First-principles data

MnSnRuO6 [P42nm] by r2SCAN+U -> hull distance 46 meV per atom, density 6.38 g/cm³, ΔE_f with SOC -1.656 eV atom⁻¹
ScRhPdPt [Pmmm] by r²SCAN -> Sc 3d partial density of states at the Fermi level per eV per Sc atom 0.40, Rh 4d partial density of states at the Fermi level per eV per Rh atom 1.38, Pd 4d partial density of states at the Fermi level per eV per Pd atom 0.80, Pt 5d partial density of states at the Fermi level per eV per Pt atom 0.85
titanite-type CaGe2O5 [C2/c] by r²SCAN (remark: elastically unstable) -> single-crystal elastic constant C11 207 GPa, single-crystal elastic constant C12 83.5 GPa, single-crystal elastic constant C13 75.9 GPa, single-crystal elastic constant C22 311 GPa, single-crystal elastic constant C23 101 GPa, single-crystal elastic constant C33 284 GPa
Ti2GeSi [P21/m], (100) surface, ending in Ti over Ge by r²SCAN -> average surface stress (f_xx + f_yy)/2 (positive in tension) 1.6 N/m
Mg3HfNi4 [P4/mmm] by r²SCAN -> Drude plasma energy ħΩ_p 3.91 eV, v_F,rms 4.53 ×10⁵ m/s, ρ·λ 15.7 ×10⁻¹⁶ Ω m², ω_p,min 2.63 eV, Drude plasma energy (maximum over directions) 4.42 eV, electrical resistivity times electron mean free path (ρ·λ) for transport along the best axis 12.8 ×10⁻¹⁶ Ω m²
NbVPt4 [Pmmm] by r²SCAN -> shortest Pt–Pt bond length 2.69 Å, nearest-neighbour bond length d(V–Pt) 2.75 Å, shortest Nb–Nb bond length 2.77 Å
HfCo4Ni [F-43m] by r²SCAN -> DOS at E_F with SOC 1.14 per eV per atom, cohesive energy including spin-orbit coupling 4.98 eV atom⁻¹
alpha-Bi2SeO5, neutral point defect Xe_i, 32-atom host supercell by HSE06@PBE -> calculated widest DOS gap near the Fermi level E_F 3.815 eV, calculated electronic gap between occupied and empty levels 3.815 eV
GaAlO3 [Pna21] by r²SCAN (remark: signs depend on the cell's orientation) -> ionic Pockels coefficient r23 -0.77 pm/V, ionic Pockels coefficient r33 -0.57 pm/V, ionic Pockels coefficient r42 -0.09 pm/V, ionic Pockels coefficient r13 -0.14 pm/V, ionic Pockels coefficient r51 0.05 pm/V
BiRu2O7 [I212121] by r²SCAN -> logarithmic volume derivative of the magnetic moment 0.87, bulk modulus (K) 117 GPa
Sc3TiTa3N8 [R-3m] by r²SCAN -> nearest-neighbour bond length d(Ti–N) 2.08 Å, nearest-neighbour bond length d(Ta–N) 2.14 Å, nearest-neighbour bond length d(Sc–N) 2.20 Å
Sn2CdBr6 [P-31m], keeping the Pb2CdBr6 lattice by revTPSS -> calculated E_g^dir 2.339 eV